Computed values

PET-OMat-S (machine-learned potential) gives TiPdSi2 (Pmc2_1) a cell volume V (8 atoms) of 119.6 Å³.
vdW-DF2 gives WOI4 (I4/m) a unit cell volume (12 atoms) of 423.4 Å³.
r²SCAN+D3(BJ) gives krypton (P6_3/mmc) a volume of the conventional unit cell (2 atoms) of 92.67 Å³.
r2SCAN meta-GGA predicts that Zr5Pt3Be (P63/mcm) has a unit cell volume (Z = 2) of 333.7 Å³.
r²SCAN+rVV10 predicts that Bi2F7 (P2_1/m) has a unit cell volume of 523.8 Å³ and a number of atoms in the cell of 36.
GGA-PBEsol gives WSiC2 (P3m1) a conventional cell volume of 91.80 Å³ and a number of atoms in the cell of 8.
GGA-PBE predicts that Te (C2/m) has a unit cell volume (6 atoms) of 199.5 Å³.
GGA-PBEsol predicts that Au2SbSn (Pm) has a unit cell volume of 87.07 Å³ and a number of formula units Z of 1.
HSE06 hybrid DFT gives CaLaAlO4 (I4mm) a conventional cell volume of 168.3 Å³ and a number of formula units Z of 2.
r2SCAN meta-GGA predicts that RbReO4 (I-42m) has a unit cell volume (12 atoms) of 256.4 Å³ and a volume per atom of 21.37 Å³.
r2SCAN meta-GGA predicts that LaYRu4 (F-43m) has a unit cell volume (Z = 4) of 439.7 Å³.
DFT-LDA gives molybdenum hemicarbide (Pbcn) a unit cell volume of 144.1 Å³, a number of atoms in the cell of 12 and a volume per atom of 12.01 Å³.
r2SCAN meta-GGA predicts that KAgSe (P6_3/mmc) has a unit cell volume (Z = 2) of 163.7 Å³.
GGA-PBE gives CdHgZnSe3 (P3m1) a cell volume V (6 atoms) of 168.0 Å³ and a volume per atom of 28.01 Å³.
GFN1-xTB (tight binding) gives HfZr3Se8 (P-43m) a cell volume of 284.3 Å³ and a number of formula units Z of 1.
GGA-PBEsol gives In3AlP2Sb2 (Amm2) a cell volume V of 453.8 Å³ and a number of formula units Z of 2.